Calculated properties

GaInAg2SeTe3 (space group P1, No. 1) by r2SCAN meta-GGA → volume of the unit cell 246.6 Å³, number of atoms in the cell 8
Cu2NaSe2 (space group P42/m, No. 84) by r2SCAN+rVV10 → volume of the unit cell (Z = 2) 212.5 Å³
VYLi4O6 (space group C2, No. 5) by GGA-PBE → volume of the unit cell (Z = 2) 235.8 Å³
NiZn4 (space group Im-3m) by GGA-PBEsol → volume of the unit cell 160.8 Å³, number of formula units Z 2
Lu10O23Se4 (space group C2/c, No. 15) by HSE06 hybrid DFT → volume of the unit cell (148 atoms) 2105 Å³
scheelite WCaO4 by r2SCAN+U → volume of the unit cell (24 atoms) 311.8 Å³
CsPuO4 (space group Pmmm) by r2SCAN meta-GGA → volume of the unit cell (12 atoms) 238.0 Å³, volume per atom 19.83 Å³
Ga2La4Si3Ge3 (space group C2, No. 5) by SevenNet-0 (machine-learned potential) (remark: doubtful: it relaxed to a cell whose proportions differ from the given one's by over 8%) → volume of the unit cell 554.2 Å³, number of formula units Z 2
CdRb2GeS4 (space group I-4, No. 82) by SCAN → volume of the unit cell (Z = 2) 453.4 Å³
OsTc5Re3Ge (space group Pm, No. 6) by r2SCAN meta-GGA → volume of the unit cell (10 atoms) 142.9 Å³
anatase-type ZrO2 (space group I41/amd) by r2SCAN+U → volume of the unit cell 172.3 Å³, number of atoms in the cell 12
BaCu2Ge3O9·H2O (space group Cmcm, No. 63) by r2SCAN meta-GGA → volume of the unit cell 839.5 Å³, number of atoms in the cell 72
In4BiSb3 (space group P-43m) by r2SCAN meta-GGA → volume of the unit cell 288.5 Å³, number of atoms in the cell 8
CuZr (space group Pm-3m) by r2SCAN meta-GGA → volume of the unit cell (Z = 1) 34.72 Å³
RhCr2N (space group R3m, No. 160) by GGA-PBEsol → volume of the unit cell (hexagonal axes, 12 atoms) 122.4 Å³, volume per atom 10.20 Å³
Bi6NiLa2 (space group P-4m2, No. 115) by GGA-PBEsol → volume of the unit cell 262.8 Å³, number of atoms in the cell 9